First-principles data

Formula  Symmetry  Case  Method  Remark  Result  measured
La2RuOsP2O2  P-4m2  -  r2SCAN  -  E_hull 0.0 meV/atom; atomisation energy per atom 6.52 eV atom⁻¹; density of states at the Fermi level 0.20 per eV per atom; bare electronic specific heat coefficient γ 3.84 mJ/(mol K²); density 7.88 g/cm3; E_form (SOC) -2.169 eV atom⁻¹  -
BaPd4SnAs2  P4/mmm  -  r2SCAN  -  E_hull 77 meV/atom; atomisation energy per atom 4.08 eV atom⁻¹; density of states at the Fermi level 0.48 per eV per atom; bare electronic specific heat coefficient γ 8.96 mJ/(mol K²); density 8.43 g/cm3; E_form (SOC) -0.650 eV atom⁻¹  -
LaW8O24  I4/mmm  -  r2SCAN+U  -  E_hull 10 meV/atom; density of states at the Fermi level 0.13 per eV per atom; bare electronic specific heat coefficient γ 10.6 mJ/(mol K²); density 7.39 g/cm3; D(EF) with spin-orbit interaction 0.14 per eV per atom  -
PdPt5B2  Immm  -  PBEsol+DMFT  -  γ 9.576 mJ/(mol K²)  -
MnAl4  I4/m  -  PBEsol+DMFT  -  γ 49.405 mJ/(mol K²)  -
YNi2Zn10  Fmmm  -  r2SCAN  -  E_hull 43 meV/atom; atomisation energy per atom 2.42 eV atom⁻¹; density of states at the Fermi level 0.39 per eV per atom; bare electronic specific heat coefficient γ 12.1 mJ/(mol K²); density 7.61 g/cm3  -
CaAu2Sb  Fm-3m  -  r2SCAN  -  E_hull 160 meV/atom; atomisation energy per atom 3.40 eV atom⁻¹; density of states at the Fermi level 0.48 per eV per atom; bare electronic specific heat coefficient γ 4.56 mJ/(mol K²); density 10.52 g/cm3; E_form (SOC) -0.517 eV atom⁻¹  -
CrMn2Al  P4/mmm  (110) facet, 4.0 Å film  PBEsol+DMFT  -  γ 64.52 mJ/(mol K²)  -
a-In17Si22Te61  -  -  r2SCAN+rVV10  a learned potential made the glass  S_vib(300 K) 5.26 k_B per atom; zero-point energy (ZPE) 26.7 meV/atom  -
Pd3(AsO4)2  P-1  -  r2SCAN  -  Cv(50 K) 46 J/(mol K); Cv(100 K) 109 J/(mol K); Cv(200 K) 191 J/(mol K); Cv(298 K) 239 J/(mol K); Cv(600 K) 295 J/(mol K); Cv(1000 K) 313 J/(mol K)  -
V3ZrS3Se5  Cm  on the lattice of Hf3ZrS3Se5  PBEsol+DMFT  -  γ 106.75 mJ/(mol K²)  -
MgZnTe2  Cm  -  r2SCAN+rVV10  -  Cv(50 K) 40.4 J/(mol K); Cv(100 K) 69.2 J/(mol K); Cv(200 K) 89.6 J/(mol K); Cv(298 K) 94.8 J/(mol K); Cv(600 K) 98.4 J/(mol K); Cv(1000 K) 99.2 J/(mol K)  -
PdNi3  R-3m  -  PBEsol+DMFT  -  γ 96.68 mJ/(mol K²)  -
La3Y2Si5  C2/m  -  PET-OMat, harmonic, at constant volume, on a structure that the potential relaxed and DFT didn't  -  MLIP harmonic CV(298 K) 232 J/(mol K)  -
RbNa2Pa2O7  I4/mmm  -  r2SCAN  -  E_hull 94 meV/atom; atomisation energy per atom 5.87 eV atom⁻¹; density of states at the Fermi level 0.45 per eV per atom; bare electronic specific heat coefficient γ 12.6 mJ/(mol K²); density 6.14 g/cm3; E_form (SOC) -2.955 eV atom⁻¹  -
Sc3Te2Se2  C2/m  -  r2SCAN+rVV10  -  E_hull 24 meV/atom; atomisation energy per atom 4.99 eV atom⁻¹; density of states at the Fermi level 0.41 per eV per atom; bare electronic specific heat coefficient γ 6.72 mJ/(mol K²); density 5.08 g/cm3; E_form (SOC) -1.688 eV atom⁻¹  -
InGaSb2  P3m1  -  PBEsol  -  lowest Γ-point phonon frequency excluding acoustic modes (imaginary reported as negative) 31.72 cm-1; mean linear expansion coefficient α at 300 K 5.261 ppm/K; linear thermal expansion coefficient perpendicular to the c axis at 300 K 5.066 ppm/K; αc at 300 K 5.652 ppm/K; thermodynamic Grüneisen parameter γth at 300 K 0.573; molar heat capacity at constant pressure and 300 K 96.36 J/(mol K)  -
Ti2Co3CuGa2  P4/nmm  double counting: fixed, bands: pbesol, kelvin: 600  PBEsol+DMFT at 600 K with a fixed double counting  -  proportion of states on the magnetic ions at the poorer edge of the DMFT band gap, defined as 0 if the gap is absent or set by a broad band 0.00 %; electronic heat capacity coefficient by DMFT 24.8 mJ/(mol K²)  -
PmPd7As2  Fm-3m  -  a learned potential, quasi-harmonic to first order, at constant pressure, on a structure that the potential relaxed and DFT didn't  -  MLIP-predicted specific heat at constant pressure at 300 K 249 J/(mol K)  -
a-(Ta2O5)0.562(BaO)0.438  -  -  r2SCAN+rVV10  a learned potential made the glass  S_vib(300 K) 2.75 k_B per atom; zero-point energy (ZPE) 66.4 meV/atom  -
Ca3Pd2P4  C2/m  -  r2SCAN  -  E_hull 10 meV/atom; atomisation energy per atom 4.20 eV atom⁻¹; density of states at the Fermi level 0.34 per eV per atom; bare electronic specific heat coefficient γ 7.29 mJ/(mol K²); density 4.36 g/cm3  -
a-(Bi2O3)0.315(Ta2O5)0.298(ZrO2)0.387  -  -  r2SCAN+rVV10  a learned potential made the glass  S_vib(300 K) 2.77 k_B per atom; zero-point energy (ZPE) 63.0 meV/atom  -
βII-Li2FeSiO4  -  -  r2SCAN+U  -  Cv(50 K) 12.8 J/(mol K); Cv(100 K) 42.4 J/(mol K); Cv(200 K) 100.0 J/(mol K); Cv(298 K) 136.0 J/(mol K); Cv(600 K) 177.6 J/(mol K); Cv(1000 K) 191.2 J/(mol K)  -
SrCr2O4  Pmmn  -  r2SCAN+U  -  phonon contribution to the entropy (T = 50 K) 5.6 J/(mol K); phonon contribution to the entropy (T = 100 K) 23.8 J/(mol K); phonon contribution to the entropy (T = 200 K) 72.1 J/(mol K); phonon contribution to the entropy (T = 298 K) 118.3 J/(mol K); phonon contribution to the entropy (T = 600 K) 222.6 J/(mol K); phonon contribution to the entropy (T = 1000 K) 307.3 J/(mol K)  -
La2Co3Ge  R-3m  -  PBEsol+DMFT  -  γ 15.000 mJ/(mol K²)  -
VTeS  R-3m  -  r2SCAN+rVV10  -  E_hull 151 meV/atom; atomisation energy per atom 4.26 eV atom⁻¹; density of states at the Fermi level 0.33 per eV per atom; bare electronic specific heat coefficient γ 2.31 mJ/(mol K²); density 5.22 g/cm3; E_form (SOC) -0.756 eV atom⁻¹  -
Ni4Au3Al  Fmmm  -  PBEsol+DMFT  -  γ 8.512 mJ/(mol K²)  -
ScZrAsP  P4/mmm  -  r2SCAN  -  E_hull 39 meV/atom; atomisation energy per atom 5.53 eV atom⁻¹; density of states at the Fermi level 0.34 per eV per atom; bare electronic specific heat coefficient γ 3.20 mJ/(mol K²); density 5.18 g/cm3  -
Ti6Al2O  P-3m1  -  r2SCAN  -  E_hull 0.0 meV/atom; atomisation energy per atom 5.16 eV atom⁻¹; density of states at the Fermi level 0.68 per eV per atom; bare electronic specific heat coefficient γ 14.31 mJ/(mol K²); density 4.39 g/cm3  -
Hf3Zr2Ga3  P63/mcm  -  r2SCAN  -  E_hull 20 meV/atom; atomisation energy per atom 5.40 eV atom⁻¹; density of states at the Fermi level 0.61 per eV per atom; bare electronic specific heat coefficient γ 11.44 mJ/(mol K²); density 9.69 g/cm3; E_form (SOC) -0.528 eV atom⁻¹  -
a-Ge50Sb20Te30 (at.%)  -  -  r2SCAN+rVV10  a learned potential made the glass  S_vib(300 K) 5.17 k_B per atom; zero-point energy (ZPE) 23.6 meV/atom  -
base-centered orthorhombic (BCO) TiNi  -  -  r2SCAN  -  E_hull 0.0 meV/atom; atomisation energy per atom 5.07 eV atom⁻¹; density of states at the Fermi level 0.38 per eV per atom; bare electronic specific heat coefficient γ 1.82 mJ/(mol K²); density 6.54 g/cm3  TiNi (austenite, Pm-3m): density 6.45 g/cm³ (typical value for wire)